Crystal & Symmetry & Functional & Remark & Result \\
\hline
CrRuCoGa & P$\bar{4}$3m, #215 & PBE & another spin order may be lower & total magnetic moment 2.08 μB/formula unit \\
NbMo$_{4}$ & C2/m, #12 & r2SCAN & - & net magnetic moment 0.00 μB per formula unit \\